First-principles data

rubidium platinum telluride (RbPt₂Te₃) (R3̄m, rhombohedral) by HSE06 -> calculated band gap 0.99 eV
rubidium zinc tin chloride (Rb₂ZnSnCl₆) (P1, triclinic) by r²SCAN+rVV10 -> calculated band gap 3.52 eV
K5Pb2S5 (C2/m) by r²SCAN+rVV10 -> calculated band gap 0.00 eV
LiGaPo₂ (I4̄2d, tetragonal) by HSE06 -> calculated band gap 1.39 eV
thallium cadmium bismuth chloride (TlCdBiCl₆) (P312, trigonal) by HSE06 -> calculated band gap 4.54 eV
tin bismuth sulfide (SnBi₄S₇) (Cm, monoclinic), under uniaxial strain of -4.5% in the [100] direction, other dimensions fixed by HSE06 -> calculated band gap 0.84 eV
hafnium palladium arsenide (HfPd₇As₂) (I4/mmm, tetragonal) by r2SCAN -> calculated band gap 0.00 eV
MgMnMo3O8 (P63mc) by HSE06 -> calculated band gap 2.60 eV
cadmium indium lead arsenide (CdIn₂PbAs₄) (I4̄2m, tetragonal) by HISS+SOC (remark: doubtful: so small a gap may close between the k-points) -> calculated band gap 0.10 eV
NaGeAsSe₃ (P2₁/m, monoclinic) by HSE06 -> calculated band gap 1.21 eV
O (oxygen) (Cmcm, orthorhombic), 6 GPa by DD-r²SCANH -> calculated band gap 1.76 eV
ordered Mg₀.₈Cd₀.₂Se (R3m, rhombohedral) by r2SCAN -> calculated band gap 2.28 eV
titanium platinum aluminum antimonide (Ti₂Pt₂AlSb) (I4̄2d, tetragonal) by DD-RSH-CAM -> calculated band gap 1.19 eV
SnO2 (Fd-3m) by GW (G0W0 from r²SCAN) -> calculated band gap 4.01 eV; vs experiment: SnO2 (rutile, P42/mnm): band gap = 3.5 eV
rubidium lead chromium bromide (Rb₃PbCr₂Br₉) (Cm, monoclinic) by HSE06 -> calculated band gap 1.83 eV
Ga₃PAsSb (P3m1, trigonal), ordered, space group P3m1, 17% unlike pairs by r²SCAN-L -> calculated band gap 0.00 eV
intermetallic YPt₇ (Fm3̄m, cubic), constrained to the ScPt₇ lattice by WC -> calculated band gap 0.00 eV
LaBr₂ (lanthanum dibromide) (R3m, rhombohedral), under biaxial strain of -1.2% in the (0001) plane by HSE06+D3(BJ) -> calculated band gap 0.00 eV
SrGa₂O₄ (strontium gallate) (P2₁/c, monoclinic) by PBE0 -> calculated band gap 5.65 eV; vs experiment: SrGa2O4 (phase not stated): optical gap = 4.7 eV (optical absorption)
Ta2Se3 (C2/m) by HSE06 -> calculated band gap 0.00 eV
ordered Ba₀.₂₅Ca₀.₇₅O (Cmmm, orthorhombic) by PBEsol -> calculated band gap 2.61 eV
scandium manganese silicide (ScMn₂Si₂) (I4/mmm, tetragonal), constrained to the ErMn₂Si₂ lattice by r2SCAN -> calculated band gap 0.00 eV
intermetallic Au₃AgZn₄ (R3̄m, rhombohedral) by HSE03 -> calculated band gap 0.00 eV
Ag₅Au₇Sb₄O₁₆ (P2, monoclinic) by PBEsol -> calculated band gap 0.00 eV